First-principles data

Compound, Space group, Functional, Mean distance from Mg to its 4 nearest neighbours [Å], Mean distance from Cd to its 4 nearest neighbours [Å]
Ti₈Mg₃Cd, "C2/m, monoclinic", GGA-PBEsol, 2.809, 2.809